{"compound": "Au3Sr2Ge", "space_group": "Pmm2, orthorhombic", "method": "r2SCAN meta-GGA", "E above hull [meV per atom]": 25, "cohesive energy [eV per atom]": 3.70, "total DOS at the Fermi energy [per eV per atom]": 0.34, "bare Sommerfeld coefficient [mJ/(mol K²)]": 4.86, "ρ_calc [g/cm³]": 9.27, "ΔE_f with SOC [eV per atom]": -0.750}
{"compound": "MoCu2O4", "space_group": "P-1, triclinic", "system": "temperature: 300", "method": "PET-MAD, anharmonic (SCPH), at 300 K, on a structure that the potential relaxed and DFT didn't", "MLIP-based SCPH volume V at room temperature [Å³ per atom]": 12.50, "SCPH vibrational entropy S_vib at room temperature (MLIP) [J/(mol K)]": 169.4}
{"compound": "Mg4RhAu", "space_group": "P2/m", "method": "PBEsol+DMFT", "Sommerfeld parameter γ [mJ/(mol K²)]": 5.466}
{"compound": "FeSb(P2O7)2", "space_group": "Pna21", "method": "harmonic phonons (r2SCAN+U, with PBEsol+U's Born charges)", "vibrational entropy at 298 K (r2SCAN+U) [J/(mol K)]": 308, "phonon heat capacity at 298 K in the harmonic approximation (r2SCAN+U) [J/(mol K)]": 314, "r2SCAN+U frequency of the lowest cell-doubling zone-boundary phonon (imaginary modes listed as negative) [1/cm]": 37, "ratio of upper to lower edge of the lowest phonon band gap (r2SCAN+U, 1 if no gap)": 1.03, "ω_max(Γ) (r2SCAN+U, no LO-TO splitting) [1/cm]": 1299, "largest imaginary phonon frequency (r2SCAN+U, reported as negative, 0 if none) [1/cm]": 0}